Calculated properties

Compound	Symmetry	Theory	Volume of the conventional unit cell (hexagonal axes) [Å³]	Number of atoms in the cell	Volume per atom [Å³]
Ga2NP	R3m	PBEsol	186.5	12	15.54